Simulation summary

HSE06 predicts that AlAg2AsS4 [P1, triclinic] ((001) plane strained biaxially by +2.4%, remaining dimensions unchanged) has a calculated minimum direct band gap of 2.296 eV.

r²SCAN predicts that GaHf4N2 [Cmcm, orthorhombic] has a bulk modulus B of 193 GPa.

HSE06 + spin-orbit coupling predicts that RhTeCl [C2/m, monoclinic] has a Seebeck coefficient α at 900 K without doping of -511 μV K⁻¹.

r²SCAN predicts that HfCa2K3O6 [C2/m, monoclinic] has a Hf–O nearest-neighbor distance of 2.12 angstrom, a Ca–O nearest-neighbor distance of 2.37 angstrom and a K–O nearest-neighbor distance of 2.68 angstrom.

r²SCAN predicts that Sc4Sb3 [I-43d, cubic] has a calculated band-gap energy (incl. SOC) of 0.00 eV.

r²SCAN gives the (001) surface plane of Ag3SbF12 [P-1, triclinic] (a half-occupied layer of F termination above F and 2 F, from the bulk band edges) a CBM depth below vacuum of 8.73 eV.

r²SCAN+rVV10 gives PtRb2As2 [Cmcm, orthorhombic] (calculated at 300 K) an intragrain lattice thermal conductivity along a for a grain size of 100 nm of 0.47 W/m·K, a κL along b in a single 100 nm grain of 0.36 W/m·K and a c-axis lattice thermal conductivity of a single 100 nm grain of 0.64 W/m·K.

PBEsol+D3 predicts that Ga substituting for Ge (6-fold site) in titanite-type CaGe2O5 [C2/c] (1 in 8) (remark: doubtful: it includes the strain energy of another functional's geometry) has a substitution energy E_sub of 1.07 eV.

PET-OMAD-S (machine-learned potential) gives HgMgS2 [Pmc21, orthorhombic] (remark: without LO-TO splitting) a maximum zone-center phonon frequency (no LO-TO splitting) of 346 cm⁻¹.

Boltzmann equation in PET-MAD, on a structure that the potential relaxed and DFT didn't, with Mg's mass set to 112.4 predicts that MgP4 [P21/c, monoclinic] (temperature: 300, mass of: Mg, mass: 112.4) has a MLIP-BTE ⟨κl⟩ at 300 K with one element assigned a different mass of 4.51 W/m·K, a κL along the highest-κL direction with one element's mass modified (BTE, MLIP, 300 K) of 4.92 W/m·K, a smallest eigenvalue of κ_lat (MLIP, phonon BTE, T = 300 K, one element's mass altered) of 3.83 W/m·K, a lattice thermal conductivity anisotropy ratio κ_max/κ_min at 300 K (BTE, machine-learned potential, one element's mass changed) of 1.29, an average isotopically pure lattice thermal conductivity at 300 K (BTE, machine-learning potential, atomic mass of one element changed) of 4.64 W/m·K and a MLIP-BTE average phonon linewidth normalized by frequency at 300 K with mass substitution on one element of 1.33 %.

r²SCAN gives PtSnHf2Se8 [P3m1, trigonal] (remark: doubtful: it includes the strain energy of another functional's geometry) a formation energy from the elements of -1.00 eV atom⁻¹.

r²SCAN+rVV10 gives cubic MgS(100) on a wolframite InNbO4(110) substrate an ideal work of separation (W_sep) of 0.861 J m⁻², a smallest cross-interface atomic separation of 1.92 angstrom and an interfacial dipole energy of -0.132 eV.